First-principles data

## DyMoO4Cl in C2/m, N on O's site, site 8j at 0.2 0.31 0.15, in the growth that favours it most
r2SCAN with HSE06 band edges results
E_form (EF at midgap): 2.75 eV

## CsIrF6 in R-3m
WC results
remark: doubtful: the average over energy may be far from the value at the Fermi level itself, and can even change the other way
DOS within ~0.2 eV of EF: 0.973 states/eV per atom

## PtInGa in P-62m
r2SCAN meta-GGA results
absorptive part of the interband relative permittivity at 3 eV: 12
absorptive part of the interband relative permittivity at 5 eV: 7.5

## ilmenite-type LiNbO3 in R-3, nitrogen substituting for oxygen
HSE06 hybrid DFT results
remark: further charges may be stable
(1−/3+) CTL above the VBM: 2.46 eV
(1−/3+) CTL below the CBM: 3.03 eV

## FeRhAl2 in P4/mmm
r2SCAN+DMFT at 600 K with a fixed double counting results
magnetic-ion character at the poorer band edge in DMFT, set to 0 if gapless or if a wide band determines the gap: 0.00 %

## MgNi2In2 in Pmmn
r2SCAN meta-GGA results
stiffness matrix element C11: 168 GPa
stiffness matrix element C12: 50.2 GPa
stiffness matrix element C13: 78.5 GPa
stiffness matrix element C22: 152 GPa
stiffness matrix element C23: 61.2 GPa
stiffness matrix element C33: 156 GPa

## fcc Pd (111)/palmierite-type Sr3V2O8 (0001) stack
r2SCAN+rVV10 with HSE06 band edges results
remark: this method failed a lab check: a barrier's change between two metals on one substrate
barrier height ΦBn: 2.18 eV
barrier height ΦBp: 3.05 eV

## Sr2Fe2OS2F2 in I4/mmm
r2SCAN meta-GGA results
nearest-neighbour bond length d(Fe–O): 2.01 Å
nearest-neighbour bond length d(Sr–F): 2.47 Å
nearest-neighbour bond length d(Fe–S): 2.62 Å

## Ti2RhPdCu2Al2 in P-4m2
r2SCAN meta-GGA results
mean ε2 over 800–2500 nm (interband only, no Drude term): 27

## Zn2VN3 in Cmc2_1, valence-band holes
HSE06 with spin–orbit coupling results
Seebeck coefficient at 300 K and a carrier concentration of 1e+18 cm⁻³: 580 uV/K
Seebeck coefficient at 300 K and a carrier concentration of 1e+19 cm⁻³: 383 uV/K
Seebeck coefficient at 300 K and a carrier concentration of 1e+20 cm⁻³: 195 uV/K
Seebeck coefficient at 300 K and a carrier concentration of 1e+21 cm⁻³: 64 uV/K

## hexagonal Ti (10-11)/orthorhombic BaTiO3 (100) junction
r2SCAN+rVV10 results
remark: this method failed a lab check: work of separation
ideal work of separation: 3.34 J m-2

## stannite-type Cu2HgSnTe4
rev-vdW-DF2 results
E_form: -0.10 eV/atom